triclinic Na4Si2S5 (space group P-1) / r2SCAN / me* (DOS) 1.0 m₀ / effective conduction band density of states (300 K) 2.6e+19 cm⁻³ / energy of the next conduction band above the lowest one 0.24 eV / hole effective mass mh* 2.3 m₀ / m*_DOS,h 4.7 m₀ / effective density of states in the valence band at room temperature 2.5e+20 cm⁻³
rhombohedral CsO3Cl (space group R3m), (11-20) surface plane, 6.3-Å-thick slab / AM05 / VBM depth below vacuum 6.17 eV